monoclinic Tb2Cu(SO4)2(OH)4 (space group P21/c, #14) | DFT-r2SCAN | m_h* along b: 5.1 m_0 | hole effective mass along [001]: 12 m_0
monoclinic NiMnCl4 (space group P2/m, #10) | r²SCAN+U+rVV10 shifted to the HSE06 gap | index of refraction along c at a wavelength of 589 nm: 1.86 | RI at 589 nm (along a): 1.91 | refractive index at 589 nm for light polarized along b: 1.92
rhombohedral Na3ScCl6 (space group R-3, #148) | HSE06+BSE | binding energy E_b of the lowest-energy direct exciton: 1.990 eV | energy of the lowest optically active exciton: 4.154 eV | RI at 589 nm (incl. excitons): 1.850
monoclinic Zn6SSe2Te3 (space group Pm, #6) | HSE06@PBE | computed min. direct gap: 1.856 eV
rhombohedral RbPaBi2 (space group R-3m, #166) | r²SCAN+rVV10 | principal EFG component V_zz at the Rb site: -3.25 ×10²¹ V/m² | Rb quadrupolar asymmetry parameter η_Q: 0.00 | abs(C_Q) for Rb: 10.5 MHz | highest pure quadrupole resonance frequency of rubidium: 5.25 MHz | principal EFG component V_zz at the Pa site: 11.4 ×10²¹ V/m² | Pa quadrupolar asymmetry parameter η_Q: 0.00
trigonal Ta3WTi2C6 (space group P-3m1, #164), under uniaxial strain of +1% in the [11-20] direction | DFT-HSE06 | computed bandgap: 0.0 eV
tetragonal AgYF4 (space group P4/mmm, #123) | DFT-HSE06 | onset energy of strong light absorption (abs. coeff. 10/μm): 7.705 eV | reflectance at 589 nm: 4.098 % | real refractive index (589 nm): 1.508 | extinction coefficient κ (λ = 589 nm): 0.000 | real refractive index (193 nm): 1.651 | extinction coefficient κ (λ = 193 nm): 0.024
triclinic C11H10Cl2CuIN2S2 (space group P-1, #2) | r²SCAN+rVV10 | number of 2p electrons per nitrogen atom in filled states: 3.2 | band center ε_2p − E_VBM of occupied N states: -5.70 eV | number of 1s electrons per hydrogen atom in filled states: 0.6 | band center ε_1s − E_VBM of occupied H states: -7.25 eV | number of 3d electrons per copper atom in filled states: 9.8 | band center ε_3d − E_VBM of occupied Cu states: -1.04 eV
monoclinic Ac2CoSnO6 (space group C2/m, #12) | r²SCAN+U | ΔE_f: -2.8 eV/atom
YRh on ZnO(000-1) | DFT-r2SCAN | interfacial energy: -3.05 J/m2
Au(111) on C-ended WC(0001) (tungsten carbide structure) | r²SCAN+rVV10 | ideal work of separation: 2.36 J/m2 | work of adhesion W_ad (at most 2γ_metal): 2.36 J/m2 | Young–Dupré contact angle: 22.4 degrees | separation between the metal and substrate slabs: 2.08 Å
triclinic Ba2ZnSc(BO3)3 (space group P-1, #2), hole transport | r²SCAN + spin-orbit coupling (remark: The holes are so heavy that they may hop rather than move in bands, which the calculation assumes) | (S²σ/τ)_max at room temperature: 4.3 ×10¹⁰ W/(m K² s) | (S²σ/τ)_max at T = 600 K: 5.0 ×10¹⁰ W/(m K² s) | (S²σ/τ)_max at T = 900 K: 5.2 ×10¹⁰ W/(m K² s)
cubic CuInCr4Te8 (space group F-43m, #216) | DFT-r2SCAN | ΔE_f: -0.4 eV/atom
cubic ZnRh2Se4 (space group Fd-3m, #227), antisite Zn on the Rh sublattice (ZnRh), in the growth regime where the defect forms most readily | r²SCAN with HSE06 band edges (remark: further charges may be stable) | defect formation energy with E_F halfway between the VBM and CBM: 0.94 eV
α-Al(100)/tetragonal BaSrTi2O6(110) [perovskite (100)] | r²SCAN+rVV10 with HSE06 band edges (remark: this method failed a lab check: a barrier's change between two metals on one substrate) | Φ_Bn: 0.180 eV | Φ_Bp: 3.12 eV
tetragonal Ca2SnGe2 (space group P4/mbm, #127) | DFT-r2SCAN | volume-specific absorption cross-section σ_abs/V of a small sphere in H₂O (400–700 nm): 15 μm²/μm³ | volume-specific absorption cross-section σ_abs/V of a small sphere in H₂O (700–1350 nm): 8.2 μm²/μm³
Na2CdI4 (space group Cmmm) | DFT-HSE06 | computed bandgap: 3.4 eV
Hf4GeSb7 (space group Pm) | DFT-r2SCAN | elastic constant C44: 50.8 GPa | elastic constant C55: 62.7 GPa | elastic constant C66: 83.9 GPa | elastic constant C15: -1.6 GPa | elastic constant C25: -3.6 GPa | elastic constant C35: 2.9 GPa
monoclinic PdIn (space group C2/m, #12) | DFT-r2SCAN | Pd-4d N(E_F) per eV per Pd atom: 0.22 | In-5s N(E_F) per eV per In atom: 0.065 | In-5p N(E_F) per eV per In atom: 0.36
tetragonal HfTiZn (space group I4mm, #107) | DFT-r2SCAN | CIELAB lightness: 80 | CIELAB red-green coordinate a*: -2 | colour coordinate b*: 3 | CIELAB chroma C*: 4
EuCl2·2H2O (space group C2/c) | r²SCAN+rVV10 | net spin moment: 0.8 μB/atom
tetragonal La3Fe2N3P2 (100) surface (space group I4/mmm, #139), 3.8-Å-thick slab | DFT-r2SCAN | avg. NN distance r_NN: 2.093 Å | film thickness (nucleus to nucleus): 3.419 Å | minimum interatomic distance: 1.739 Å
rhombohedral Bi2Ti3(PO4)6 (space group R3, #146) | r²SCAN shifted to the HSE06 gap | photon energy at which the direct absorption coefficient reaches 1 μm⁻¹: 4.12 eV | computed energy difference ΔE (absorption onset minus band gap): 0.02 eV | photon energy at which the direct absorption coefficient reaches 10 μm⁻¹: 4.45 eV | optical absorption coefficient for vertical transitions at a wavelength of 589 nm: 0.00 per μm | η_max of an ideal 0.5 μm thick solar cell (direct transitions only): 0.0 %
tetragonal ordered YSc0.5In0.5N2 (space group P4/mmm, #123) | PET-MAD-S 1.6 (machine-learned potential) (remark: without LO-TO splitting) | maximum zone-center phonon frequency (no LO-TO splitting): 489 cm^-1